- Sn₅Se₄S in C2/m, #12: r²SCAN+rVV10 elastic stiffness constant C46 -18.5 GPa
- Fe₂O(SO₄)₂ in C2/m, #12: r²SCAN+U elastic stiffness constant C46 -5.2 GPa